Simulation summary

Fe3Ni8 in C2/m / r²SCAN / computed VBM–CBM gap: 0.00 eV
Ni2VSe4 in P-42m / r2SCAN+rVV10 / plasma frequency: 0.66 eV / root-mean-square Fermi velocity: 2.19 ×10⁵ m/s / resistivity–mean free path product (ρλ): 272 ×10⁻¹⁶ Ω m² / plasma frequency along the direction where it is lowest: 0.05 eV / maximum plasma frequency: 0.80 eV / figure of merit ρλ along the optimal transport axis: 182 ×10⁻¹⁶ Ω m²
Ca3Au7Sn2Ge2 in Imm2 / r²SCAN / density: 10.57 g/cm^3 / decomposition energy ΔEd (compound minus competing phases): 11 meV per atom / cohesive energy Ec: 3.72 eV/atom / electronic DOS g(EF): 0.34 per eV per atom
Mg3FeO4 in C2/m / r2SCAN+U shifted to the HSE06 gap / refractive index extrapolated to infinite wavelength: 1.82 / electronic contribution to the dielectric constant: 3.31 / 589 nm refractive index: 1.85 / zero-frequency electronic birefringence Δn(0): 0.014 / Δn at 589 nm: 0.017 / Abbe number: 42